Computed values

Compound  Symmetry  Theory  Remark  Result
ScCuZn  #189  DFT (r2SCAN)  -  ε1 at 633 nm 1.4; imaginary relative permittivity (2nk) at 633 nm 18
Ir(111) bonded to Mo-terminated Mo2B(001)  -  r2SCAN+rVV10  this method failed its lab check  work of separation 5.92 J/m^2; work of adhesion (limited to the metal's work of cohesion) 5.81 J/m^2; wetting angle θ 0 deg
Mg3Ga2Sn  P4/mmm  DFT (r2SCAN)  -  computed energy gap including spin-orbit interaction 0.00 eV
Sm2Pt3Ge5(010) surface  #72  DFT (r2SCAN)  -  surface formation energy 1.05 J/m^2